Rb2NpO2Br4 (space group C2/m) by r2SCAN+rVV10 (remark: has imaginary modes) -> phonon ω_min (imaginary modes negative) -9 cm-1, maximum phonon frequency 960 cm-1, highest zone-center longitudinal optical phonon frequency 960 cm-1